Calculated properties

Calculations on CB electrons in palmierite-type strontium phosphate with HSE06 + spin-orbit coupling yield an absolute Seebeck coefficient S(T = 600 K) at doping level N = 1e+18 cm⁻³ of -494 uV/K, an absolute Seebeck coefficient S(T = 600 K) at doping level N = 1e+19 cm⁻³ of -301 uV/K, an absolute Seebeck coefficient S(T = 600 K) at doping level N = 1e+20 cm⁻³ of -146 uV/K and an absolute Seebeck coefficient S(T = 600 K) at doping level N = 1e+21 cm⁻³ of -84 uV/K.
With r²SCAN + spin-orbit coupling, we obtain for electrons in rock-salt LaSb in Fm-3m (remark: The undoped crystal's own electrons and holes change the coefficient by 10 μV/K or more up to 10²⁰ per cm³ at 300 K, up to 10²⁰ at 600 K and up to 10²⁰ at 900 K, and the second set's often at heavier doping and lower temperature too. Those values hang on the overlap, and on giving electrons and holes the same relaxation time. r2SCAN can close a real gap. HSE06 gives these bands no gap) an absolute Seebeck coefficient S(T = 600 K) at doping level N = 1e+18 cm⁻³ of -24 uV/K, an absolute Seebeck coefficient S(T = 600 K) at doping level N = 1e+19 cm⁻³ of -25 uV/K, an absolute Seebeck coefficient S(T = 600 K) at doping level N = 1e+20 cm⁻³ of -34 uV/K and an absolute Seebeck coefficient S(T = 600 K) at doping level N = 1e+21 cm⁻³ of -42 uV/K.
With HSE06 + spin-orbit coupling, we obtain for p-type conduction in monoclinic SnHgAg<sub>2</sub>Te<sub>3</sub>S in Cm an absolute Seebeck coefficient S(T = 600 K) at doping level N = 1e+18 cm⁻³ of 449 uV/K, an absolute Seebeck coefficient S(T = 600 K) at doping level N = 1e+19 cm⁻³ of 344 uV/K, an absolute Seebeck coefficient S(T = 600 K) at doping level N = 1e+20 cm⁻³ of 190 uV/K and an absolute Seebeck coefficient S(T = 600 K) at doping level N = 1e+21 cm⁻³ of 97 uV/K.
With r²SCAN + spin-orbit coupling, we obtain for p-type conduction in orthorhombic SnSiP<sub>3</sub> in Pnma (remark: The undoped crystal's own electrons and holes change the coefficient by 10 μV/K or more up to 10²¹ per cm³ at 300 K, up to 10²¹ at 600 K and up to 10²¹ at 900 K, and the second set's often at heavier doping and lower temperature too. Those values, of which some even have their sign reversed, hang on the overlap, and on giving electrons and holes the same relaxation time. r2SCAN can close a real gap. HSE06 gives these bands no gap) an absolute Seebeck coefficient S(T = 600 K) at doping level N = 1e+18 cm⁻³ of -2 uV/K, an absolute Seebeck coefficient S(T = 600 K) at doping level N = 1e+19 cm⁻³ of -2 uV/K, an absolute Seebeck coefficient S(T = 600 K) at doping level N = 1e+20 cm⁻³ of -2 uV/K and an absolute Seebeck coefficient S(T = 600 K) at doping level N = 1e+21 cm⁻³ of -4 uV/K.
With HSE06 + spin-orbit coupling, we obtain for electrons in LiH4IO6·H2O in P-1 an absolute Seebeck coefficient S(T = 600 K) at doping level N = 1e+18 cm⁻³ of -555 uV/K, an absolute Seebeck coefficient S(T = 600 K) at doping level N = 1e+19 cm⁻³ of -358 uV/K, an absolute Seebeck coefficient S(T = 600 K) at doping level N = 1e+20 cm⁻³ of -173 uV/K and an absolute Seebeck coefficient S(T = 600 K) at doping level N = 1e+21 cm⁻³ of -44 uV/K.
Calculations on CB electrons in orthorhombic GaInS<sub>3</sub> in Cmc2<sub>1</sub> with r²SCAN + spin-orbit coupling yield an absolute Seebeck coefficient S(T = 600 K) at doping level N = 1e+18 cm⁻³ of -419 uV/K, an absolute Seebeck coefficient S(T = 600 K) at doping level N = 1e+19 cm⁻³ of -231 uV/K, an absolute Seebeck coefficient S(T = 600 K) at doping level N = 1e+20 cm⁻³ of -116 uV/K and an absolute Seebeck coefficient S(T = 600 K) at doping level N = 1e+21 cm⁻³ of -89 uV/K.
With HSE06 + spin-orbit coupling, we obtain for CB electrons in tetragonal InCuSiTe<sub>4</sub> in I-4 an absolute Seebeck coefficient S(T = 600 K) at doping level N = 1e+18 cm⁻³ of -625 uV/K, an absolute Seebeck coefficient S(T = 600 K) at doping level N = 1e+19 cm⁻³ of -427 uV/K, an absolute Seebeck coefficient S(T = 600 K) at doping level N = 1e+20 cm⁻³ of -239 uV/K and an absolute Seebeck coefficient S(T = 600 K) at doping level N = 1e+21 cm⁻³ of -95 uV/K.
Calculations on CB electrons in monoclinic Zr<sub>4</sub>MgO<sub>9</sub> in C2/m with HSE06 + spin-orbit coupling yield an absolute Seebeck coefficient S(T = 600 K) at doping level N = 1e+18 cm⁻³ of -668 uV/K, an absolute Seebeck coefficient S(T = 600 K) at doping level N = 1e+19 cm⁻³ of -469 uV/K, an absolute Seebeck coefficient S(T = 600 K) at doping level N = 1e+20 cm⁻³ of -272 uV/K and an absolute Seebeck coefficient S(T = 600 K) at doping level N = 1e+21 cm⁻³ of -77 uV/K.